1. Mg4Ag4Bi3Sb in I4mm: WC (remark: doubtful: it includes the strain energy of another functional's geometry) excess enthalpy over a mechanical mixture of P4/nmm MgAgBi and P4/nmm MgAgSb 3.968 meV atom⁻¹